Within r2SCAN meta-GGA, SrMg2Sn2 (I4/mmm, #139) is found to have a unit cell volume of 281.6 Å³ and a number of atoms in the cell of 10.
Within r2SCAN meta-GGA, CaHgZn (P-6m2, #187) is found to have a unit cell volume of 69.51 Å³ and a number of formula units Z of 1.
Cs2BiSbO4 (C2, #5) was studied in r²SCAN+rVV10, where its unit cell volume (16 atoms) equals 371.2 Å³.
In5P2As2Sb (Imm2) was studied in r2SCAN meta-GGA, where its unit cell volume equals 572.1 Å³ and its number of formula units Z equals 2.
orthorhombic europic fluoride was studied in r²SCAN+rVV10, where its cell volume (16 atoms) equals 201.0 Å³.
Within rSCAN, Hf3Ti3CoSb2 (P-62m, #189) is found to have a cell volume of 170.0 Å³ and a number of formula units Z of 1.
Within HSE06 hybrid DFT, Sc3RhGaAl2Ge2 (Amm2, #38) is found to have a volume of the unit cell of 310.6 Å³ and a number of formula units Z of 2.
rock-salt zinc telluride (Fm-3m, #225) was studied in DFT-LDA, where its volume of the unit cell equals 178.6 Å³ and its number of atoms in the cell equals 8.
W2IrCu (Pmm2, #25) was studied in DFT (PBEsol), where its unit cell volume (4 atoms) equals 56.75 Å³.
CrCd3 (Pm-3m, #221) was studied in r2SCAN meta-GGA (remark: not the ground state), where its cell volume V equals 79.73 Å³, its number of formula units Z equals 1 and its volume per atom equals 19.93 Å³.
Sc3Ga (I4/mmm, #139) was studied in DFT (PBEsol), where its unit-cell volume (8 atoms) equals 162.5 Å³.
Y5B (C2/m, #12) was studied in HSE06 hybrid DFT (remark: doubtful: it relaxed to a cell whose proportions differ from the given one's by over 8%), where its unit cell volume (Z = 2) equals 359.3 Å³.
Within DFT-LDA, TiSiC2 (P3m1, #156) is found to have a cell volume (4 atoms) of 44.97 Å³.
Within PET-OMat-S (machine-learned potential), Ta2TiMo9 (Immm, #71) is found to have a conventional cell volume of 386.5 Å³ and a number of formula units Z of 2.
Within PBE+D3(BJ), ZrPtP2F2 (Pm, #6) is found to have a volume of the conventional unit cell (Z = 1) of 107.8 Å³.
Within r²SCAN+rVV10, scandium sesquiselenide (Fddd, #70) is found to have a cell volume V (Z = 16) of 1906 Å³.